Calculated properties

Task: estimate the r²SCAN+U result for CoCuK2F6 in P4/mmm.
Answer: charge-current spin polarization Pj 100 %